Simulation summary

Task: estimate the HSE06 hybrid DFT result for Ba(OH)2·3H2O (space group Pnma).
Answer: computed smallest valence-to-conduction band separation at the same k-point 6.74 eV and computed band gap in the presence of spin-orbit coupling 6.74 eV

Q: What does r2SCAN+U give for MgTi2O4 (space group P1)?
A: The computed smallest valence-to-conduction band separation at the same k-point is 1.09 eV.

Task: estimate the HSE06 hybrid DFT result for CdIn4As4Se (space group R3m).
Answer: computed smallest valence-to-conduction band separation at the same k-point 0.44 eV, computed band gap in the presence of spin-orbit coupling 0.31 eV and computed SOC-corrected minimum direct gap 0.31 eV

Task: estimate the HSE06 hybrid DFT result for Na3CeSm2S6 (space group C2/m) (remark: 4f levels left out).
Answer: computed smallest valence-to-conduction band separation at the same k-point 2.84 eV

Q: What does HSE06 hybrid DFT give for LiGeSbTe3 (space group P3m1)?
A: The computed smallest valence-to-conduction band separation at the same k-point is 1.23 eV, the computed band gap in the presence of spin-orbit coupling is 0.68 eV, the crystallographic density Dx is 5.81 g/cm^3 and the formation energy ΔEcp relative to the most competing phases is 40 meV atom⁻¹.

Q: What does HSE06 hybrid DFT give for RbLiPuO3 (space group P2_1/m)?
A: The computed smallest valence-to-conduction band separation at the same k-point is 2.88 eV.

Task: estimate the HSE06 hybrid DFT result for α-CaAlF5 (space group C2/c).
Answer: computed smallest valence-to-conduction band separation at the same k-point 9.63 eV

Q: What does HSE06 hybrid DFT give for ZnFeGeO4 (space group P4_122)?
A: The computed smallest valence-to-conduction band separation at the same k-point is 2.18 eV.